DFT results

According to r²SCAN, Y2Cu3AuGe4 in P-4m2 has an absorption of a small sphere in water (400 to 700 nm) of 15 μm²/μm³ and an absorption of a small sphere in water (700 to 1350 nm) of 6.0 μm²/μm³. According to r²SCAN, MgCr4S8 in F-43m has an absorption of a small sphere in water (400 to 700 nm) of 8.6 μm²/μm³ and an absorption of a small sphere in water (700 to 1350 nm) of 6.8 μm²/μm³. According to r²SCAN, CaCu2Al3 in P6/mmm has an absorption of a small sphere in water (400 to 700 nm) of 15 μm²/μm³ and an absorption of a small sphere in water (700 to 1350 nm) of 4.8 μm²/μm³. At the r²SCAN level, Hf2Cu3Au in P4mm shows an absorption of a small sphere in water (400 to 700 nm) of 13 μm²/μm³ and an absorption of a small sphere in water (700 to 1350 nm) of 4.9 μm²/μm³. According to r²SCAN, Ca4AgAuN2 in Amm2 has an absorption of a small sphere in water (400 to 700 nm) of 22 μm²/μm³ and an absorption of a small sphere in water (700 to 1350 nm) of 6.5 μm²/μm³. At the r²SCAN level, Pd3PtCu3 in R-3 shows an absorption of a small sphere in water (400 to 700 nm) of 17 μm²/μm³ and an absorption of a small sphere in water (700 to 1350 nm) of 3.6 μm²/μm³. At the r²SCAN level, ordered Sr0.25Ca0.75Zn2 in P3m1 shows an absorption of a small sphere in water (400 to 700 nm) of 20 μm²/μm³ and an absorption of a small sphere in water (700 to 1350 nm) of 4.1 μm²/μm³. At the r²SCAN level, Mg8In2Sn in C2/m shows an absorption of a small sphere in water (400 to 700 nm) of 6.5 μm²/μm³ and an absorption of a small sphere in water (700 to 1350 nm) of 2.0 μm²/μm³. At the r²SCAN level, Sr2AuIn2 in C2/m shows an absorption of a small sphere in water (400 to 700 nm) of 24 μm²/μm³ and an absorption of a small sphere in water (700 to 1350 nm) of 7.6 μm²/μm³. According to r²SCAN, Pt2B in P2_1/c has an absorption of a small sphere in water (400 to 700 nm) of 19 μm²/μm³ and an absorption of a small sphere in water (700 to 1350 nm) of 5.0 μm²/μm³. According to r²SCAN, TiCu2Au in F-43m has an absorption of a small sphere in water (400 to 700 nm) of 15 μm²/μm³ and an absorption of a small sphere in water (700 to 1350 nm) of 6.2 μm²/μm³. At the r²SCAN level, NaIrIn5 in P4/mmm shows an absorption of a small sphere in water (400 to 700 nm) of 13 μm²/μm³ and an absorption of a small sphere in water (700 to 1350 nm) of 3.9 μm²/μm³. According to r²SCAN, Yb3AuIn3Ge2 in P-62m has an absorption of a small sphere in water (400 to 700 nm) of 12 μm²/μm³ and an absorption of a small sphere in water (700 to 1350 nm) of 3.6 μm²/μm³. At the r²SCAN level, Pt9Ga3B4 in P-62c shows an absorption of a small sphere in water (400 to 700 nm) of 13 μm²/μm³ and an absorption of a small sphere in water (700 to 1350 nm) of 5.5 μm²/μm³. According to r²SCAN, RuIr4Ga5 in P4/mmm has an absorption of a small sphere in water (400 to 700 nm) of 15 μm²/μm³ and an absorption of a small sphere in water (700 to 1350 nm) of 7.0 μm²/μm³. At the r²SCAN level, YPt5Ge in P4/mmm shows an absorption of a small sphere in water (400 to 700 nm) of 9.5 μm²/μm³ and an absorption of a small sphere in water (700 to 1350 nm) of 3.4 μm²/μm³.